Formula & Symmetry & Method & Remark & ΔE$_{f}$ [eV atom⁻¹] \\
\hline
S$_{3}$SeSnV & P3m1, no. 156 & optB88-vdW & doubtful: it includes the strain energy of another functional's geometry & -0.54 \\
BrCCeN$_{2}$ & P2$_{1}$/m, no. 11 & r2SCAN & - & -1.26 \\
FeInSe$_{3}$U & Cmcm, no. 63 & r2SCAN+rVV10 & - & -0.86 \\
N$_{4}$Ti$_{2}$W & Cmmm, no. 65 & r2SCAN & - & -1.17 \\
PtS$_{3}$SeZr & Pm, no. 6 & r2SCAN+rVV10 & - & -1.07 \\
Ru2CoAl3 & Cmmm & HSE06 & - & -0.73 \\
Mo$_{3}$Se$_{5}$Te & Cm, no. 8 & RPA@r2SCAN & doubtful: it includes the strain energy of another functional's geometry & -0.67 \\
La$_{3}$MgS$_{8}$Y$_{3}$ & R$\bar{3}$m, no. 166 & r2SCAN & - & -2.30 \\
CrRuCo4Al2 & R-3m & SevenNet-0 (machine-learned potential) & - & -0.29 \\
La3In5O12 & Ia-3d & r2SCANh & - & -2.53 \\
TiSe$_{2}$ (titanium diselenide) & P4$_{2}$/mnm, no. 136 & HSE06 & doubtful: it includes the strain energy of another functional's geometry & -1.11 \\
Ni$_{5}$S$_{8}$ & F$\bar{4}$3m, no. 216 & r2SCAN & - & -0.40 \\